Computed values

r2SCAN run on Zn2Cu3Ca2 [C2/m, no. 12] finished: conventional cell volume = 261.4 Å³, number of formula units Z = 2